First-principles data

* LaGeS3 in P2_1/c, monoclinic: r²SCAN m*_DOS (electrons) 1.9 m_e, conduction-band effective DOS at 300 K 6.4e+19 cm^-3, ΔE to next CB 0.03 eV, mh 1.2 m_e, mh* (DOS) 1.2 m_e, hole effective density of states (Nv) at 300 K 3.5e+19 cm^-3